## Y3C (Immm)
r2SCAN+rVV10 results
mean phonon frequency (Y): 130 cm-1
mean phonon frequency (C): 357 cm-1

## La4BiSeS2 (P2/m)
r2SCAN+rVV10 results
interband ε2 (0.5 eV): 53
interband ε2 (0.75 eV): 30
interband ε2 (1 eV): 16
interband ε2 (1.25 eV): 8.2
interband ε2 (1.5 eV): 4.8
interband ε2 (2 eV): 4.2

## AcIrAsO (P4/nmm)
r²SCAN results
unscreened plasma energy of free electrons: 3.14 eV
least unscreened plasma energy over polarisations: 0.76 eV
lowest plasmon: 14.68 eV
interband onset: 0.33 eV
sunlight absorbed by an opaque piece: 66 %
daylight through a 10 nm film: 48 %

## Ca3Pd3Al (Cmcm)
r²SCAN results
reflectance (450 nm): 47 %
reflectance (550 nm): 50 %
reflectance (633 nm): 67 %
reflectance (650 nm): 70 %